At the BLYP level, tetragonal MgLaIrGe2 in I-4m2 shows a volume of the conventional unit cell (10 atoms) of 211.2 Å³ and a volume per atom of 21.12 Å³.

According to LDA, Bi4As2Te3 in P-3m1 has a cell volume V of 267.7 Å³ and a number of atoms in the cell of 9.

According to PET-OMAD-S (machine-learned potential), cubic Al4As3P in P-43m has a conventional cell volume of 178.0 Å³ and a number of atoms in the cell of 8.

According to HSE06, orthorhombic Mg2SiO4 in Imma has a unit-cell volume of 1337 Å³ and a number of atoms in the cell of 140.

According to PBEsol, Sc6Se2S3 in C2/m has a volume of the unit cell (22 atoms) of 421.7 Å³.

According to PBEsol, trigonal CdZn5S6 in P3m1 has a unit cell volume of 240.4 Å³ and a number of formula units Z of 1.

According to PET-OMat-S (machine-learned potential), monoclinic GeSi2 in C2/m has a unit cell volume of 256.6 Å³ and a number of atoms in the cell of 12.

According to SevenNet-l3i5 (machine-learned potential), PdCo4Ag in F-43m has a volume of the conventional unit cell (24 atoms) of 318.4 Å³.

According to MACE-MPA-0 (machine-learned potential), orthorhombic K3Ag6NbP2S12 in I222 has a volume of the unit cell (48 atoms) of 1157 Å³.

At the r2SCAN level, BaAgO2 in Cmcm shows a unit-cell volume (Z = 4) of 289.6 Å³.

According to r2SCAN, monoclinic Rb2Cr3Te6 in C2/m has a cell volume of 717.6 Å³ and a number of atoms in the cell of 22.

At the PBEsol level, orthorhombic Cr2HgN in Pmmn shows a unit cell volume of 101.4 Å³ and a number of atoms in the cell of 8.

According to r2SCAN, hexagonal Lu3Pt5Sn2 in P6_3/mmc has a unit cell volume (20 atoms) of 389.4 Å³.

At the r2SCAN level, hexagonal HfBeSi in P6_3/mmc shows a unit cell volume of 84.00 Å³ and a number of atoms in the cell of 6.

At the PBEsol level, InGa5P6 in Cm shows a volume of the conventional unit cell (24 atoms) of 502.0 Å³.

According to WC, AlAs has a unit cell volume of 183.5 Å³, a number of formula units Z of 4 and a volume per atom of 22.94 Å³.